isotropic Eliashberg theory in r2SCAN run on BaIr2BP (P4/nmm) finished: isotropic Eliashberg T_c = 3.6 K